DFT results

Tl₃Cu₂MnBr₉ (P3̄m1)
functional: r2SCAN+U+rVV10
energy above the convex hull: 39 meV/atom
DOS at E_F: 0.17 per eV per atom
bare Sommerfeld coefficient: 6.1 mJ/(mol K²)
density ρ: 6.24 g cm⁻³
formation energy with SOC: -0.731 eV/atom

Pd₃Te₄ (R3̄m)
functional: r2SCAN+rVV10
energy above the convex hull: 32 meV/atom
atomization energy per atom: 3.67 eV/atom
DOS at E_F: 0.38 per eV per atom
bare Sommerfeld coefficient: 6.23 mJ/(mol K²)
density ρ: 8.46 g cm⁻³
formation energy with SOC: -0.325 eV/atom

Y₈Zn₂In (C2/m)
functional: DFT (r2SCAN)
energy above the convex hull: 47 meV/atom
atomization energy per atom: 3.72 eV/atom
DOS at E_F: 0.81 per eV per atom
bare Sommerfeld coefficient: 20.9 mJ/(mol K²)
density ρ: 5.17 g cm⁻³

WRh5Zn4 (P4/mmm)
functional: DFT (r2SCAN)
energy above the convex hull: 59 meV/atom
atomization energy per atom: 4.49 eV/atom
DOS at E_F: 0.52 per eV per atom
bare Sommerfeld coefficient: 12.3 mJ/(mol K²)
density ρ: 11.77 g cm⁻³
formation energy with SOC: -0.379 eV/atom